First-principles data

Task: estimate the r²SCAN result for tetragonal AgGaSiS4 in No. 82.
Answer: vibrational contribution to the entropy at 50 K 28.0 J/(mol K), vibrational contribution to the entropy at 100 K 72.1 J/(mol K), vibrational contribution to the entropy at 200 K 147.7 J/(mol K), vibrational contribution to the entropy at 298 K 205.1 J/(mol K), vibrational contribution to the entropy at 600 K 317.8 J/(mol K) and vibrational contribution to the entropy at 1000 K 404.6 J/(mol K)

Q: What does r²SCAN give for TbScGe in I4/mmm?
A: The vibrational contribution to the entropy at 50 K is 12.6 J/(mol K), the vibrational contribution to the entropy at 100 K is 40.8 J/(mol K), the vibrational contribution to the entropy at 200 K is 84.0 J/(mol K), the vibrational contribution to the entropy at 298 K is 111.9 J/(mol K), the vibrational contribution to the entropy at 600 K is 163.2 J/(mol K) and the vibrational contribution to the entropy at 1000 K is 201.0 J/(mol K).